First-principles data

compound & symmetry & case & theory & remark & average electron effective mass [mₑ] \\
\hline
CuGaI$_{2}$Br$_{2}$ & P1, triclinic & - & r2SCAN+rVV10 & - & 0.56 \\
MgIn$_{6}$Cl$_{8}$ & R-3, rhombohedral & - & r2SCAN+rVV10 & - & 1.50 \\
TlBeInF4 & P21/m & - & r²SCAN & - & 0.93 \\
PbSiTeO6 & P312 & - & MGGAC & - & 0.49 \\
C$_{8}$H$_{2}$O$_{3}$Cl$_{2}$ & C2/c, monoclinic & - & r2SCAN+rVV10 & - & 7.10 \\
C$_{10}$H$_{4}$N$_{2}$S$_{2}$ & P-1, triclinic & (010) in-plane biaxial strain of -0.5% & LDA & - & 2.23 \\
monoclinic K₂NaAsO₄ & P2₁/m, #11 & - & r²SCAN & - & 0.48 \\
BaIn(BF$_{4}$)F$_{2}$ & P1, triclinic & - & r²SCAN & - & 0.89 \\
NaMgSbCl$_{6}$ & P-31c, trigonal & - & r2SCAN+rVV10 & - & 1.60 \\
SbTaO$_{4}$ & Pnc2, orthorhombic & - & PBEsol & doubtful & 2.08 \\
K5AuO2Br2 & Pbam & - & r2SCAN+rVV10 & - & 0.86 \\
FrIBr$_{6}$ & C2/m, monoclinic & - & r2SCAN+rVV10 & - & 0.39 \\
TlYIn$_{2}$Br$_{6}$ & R3, rhombohedral & - & r2SCAN+rVV10 & - & 1.30 \\
Ag$_{3}$PaF$_{8}$ & I4/mmm, tetragonal & - & r²SCAN & - & 19.00 \\
LiAcOI$_{2}$ & P4/nmm, tetragonal & - & r2SCAN+rVV10 & - & 0.60 \\
ZnUSbO$_{6}$ & P-31c, trigonal & - & r2SCAN+U & - & 2.20 \\